Calculated properties

orthorhombic CuGa$_2$O$_{10}$Se$_3$ in Pmna, #53, neutral vacant oxygen site (Va$_{\mathrm{O}}$), O-rich chemical potentials, position 8i, (x, y, z) = (0.21, 0.18, 0.11) / r2SCAN / formation energy of the unrelaxed defect: 2.70 eV / Δμ$_{tot}$: 0.0 μB